With r2SCAN+U, we obtain for potassium thallium plutonium chloride (K2TlPuCl6) (space group #14) an E_hull of 31 meV/atom and a ρ_calc of 3.77 g/cm³. With r2SCAN+rVV10, we obtain for C9H16O4 (space group C2/c) an E_hull of 82 meV/atom, a cohesive energy (E_coh) of 4.52 eV atom⁻¹ and a ρ_calc of 1.40 g/cm³.